| compound | symmetry | system | functional | remark | result |
|---|---|---|---|---|---|
| cubic LaPb₃(100) grown on tetragonal Ba₂ZrO₄(001) | - | - | r²SCAN+rVV10 | this method failed a lab check: work of separation | work of interfacial separation 0.71 J/m2 |
| CNbTi | P3m1 | - | DFT-r2SCAN | - | ρλ along the worst axis 16.9 ×10⁻¹⁶ Ω m²; current spin polarization -26 % |
| Al₄MoNbNi₂ | P4̄m2 | neutral point defect v_Al (next to 4 Al, 4 Nb and 4 Ni), 32-atom cell, chemical potentials of the pure elements | r²SCAN+SOC | - | energy of formation 2.1 eV |
| Y2ZnSe4 | Fd-3m | Y on Zn's site | DFT-HSE06 | - | (+/0) donor level above the valence band 1.04 eV; (+/0) donor level below the conduction band 0.01 eV |
| BrHPbS | C2/m | - | r²SCAN+rVV10 | - | electron effective mass at 5° from [101̄] 0.38 m_0; electron effective mass along the b axis 0.40 m_0; electron mass 21° off the ab-plane normal 2.6 m_0 |
| davemaoite (calcium metasilicate) | Pm3̄m | - | DFT-r2SCAN | - | hole effective mass mh* harmonically averaged over directions 0.885 m_0 |
| stannite CdCu₂SnTe₄ | - | ε_[110] = +1%, uniaxial | vdW-DF2 | - | total energy per atom referenced to zero strain 0.397 meV per atom; axial stress under uniaxial loading (tensile positive) 0.390 GPa |
| Ga₄HfTi₃ | Pmma | - | DFT-r2SCAN | - | DOS(EF) (with SOC) 0.58 per eV per atom |